Computed values

Au2Ta (#139) | HSE06 | minimum optical phonon frequency ω_min at the Γ point (imaginary modes negative) 119.0 cm-1
Ag6SiF12 (R-3) | r²SCAN | mean vibrational frequency 225 cm-1 | Debye temperature Θ_D based on the mean phonon frequency ⟨ω⟩ 431 K | largest phonon band gap 175 cm-1 | zero-point energy 41.8 meV per atom | specific heat c_v at 298 K 0.459 kJ/(kg K)
CsK3Sb2Zn (#194) | r2SCAN+rVV10 | number of electrons in occupied 5p states per Cs atom 6.0 | VBM-referenced center of mass of the occupied Cs 5p partial DOS -9.48 eV | number of electrons in occupied 3p states per K atom 6.0 | VBM-referenced center of mass of the occupied K 3p partial DOS -14.61 eV | number of electrons in occupied 3d states per Zn atom 10 | VBM-referenced center of mass of the occupied Zn 3d partial DOS -6.88 eV
YRh2Si (P63/mmc) | r²SCAN | volume 16.5 Å³/atom
RhS3Sb (#62), N_S center, growth environment most conducive to this defect, lattice site 4c (0.3, 0.25, 0.21) | r2SCAN with HSE06 band edges | formation energy ΔE_f with the Fermi level at the center of the bandgap 2.57 eV
Cs2Hg2SnCl4 (I4/mmm) | r2SCAN+rVV10 | electronic density of states at the Fermi level N(E_F) 0.054 per eV per atom
AgPd2Se3 (#164) | r²SCAN | compression modulus 62 GPa
Ba2TaAs3 (Cmce) | r2SCAN+rVV10 | principal component of the electric field gradient at the tantalum site 16.3 ×10²¹ V/m² | Ta-site field-gradient asymmetry parameter 0.57 | magnitude of the Ta quadrupole coupling constant 1253 MHz | highest zero-field quadrupole resonance frequency of the Ta nuclei 259 MHz
B2CsNbO6 (#31), v_Cs center | r2SCAN with HSE06 band edges (remark: further charges may be stable) | unpaired-spin count for q = 0 1 | unpaired-spin count for q = -1 0.00
BiInMg4 (#123) | r²SCAN | elastic stiffness C11 81.1 GPa | elastic stiffness C12 16.6 GPa | elastic stiffness C13 23.2 GPa | elastic stiffness C33 74.4 GPa | elastic stiffness C44 29.6 GPa | elastic stiffness C66 24.4 GPa
β-Ga2O3, C_O–F_O center | PBE0 (remark: the host may rearrange around C_O–F_O(+3); the host may rearrange around C_O(+2)) | binding energy E_b (energy cost of separating the pair) for (C_O-F_O)^3+ from C_O^2+ + F_O^1+ -0.30 eV
Bi5Ir2O12 (C2/m) | HSE06 | theoretical E_g 0.14 eV
AsMnRh (#62) | r²SCAN | d(log moment)/d(log volume) 0.56
Cr4F11O (#1) | HSE06 | electronic contribution to the dielectric constant 2.97 | real part of the refractive index 1.72 | linear birefringence 0.243 | sub-gap reflectivity R 0.070 | high-frequency polarizability α_∞ 17.3 Å³ per formula unit
O12Os3Rb2Y (#166) | r²SCAN | net spin moment 0.10 Bohr magnetons per atom
AlRh2Sc (#225) | r²SCAN | Sc-3d N(E_F) per eV per Sc atom 0.15 | Rh-4d N(E_F) per eV per Rh atom 0.073 | Al-3p N(E_F) per eV per Al atom 0.13